Simulation summary

Task: estimate the r2SCAN, against HSE06's band edges result for a substitutional gallium impurity at the zirconium site (Ga<sub>Zr</sub>) in tetragonal ordered Zr<sub>0.75</sub>Ti<sub>0.25</sub>O<sub>2</sub> (space group I-42m, tetragonal).
Answer: donor level below the CBM 4.11 eV, defect acceptor level above the valence band edge 1.02 eV, trap depth of the deepest defect level, relative to the nearest band edge 1.02 eV, defect luminescence band maximum 3.09 eV and classical capture barrier 2.03 eV